DFT results

Formula & Method & Remark & Zero-frequency relative permittivity of the film in the normal direction \\
\hline
ZrSiO$_{4}$(110) on top of TiN(100) & r²SCAN+rVV10 & this method missed its lab check & 12.5 \\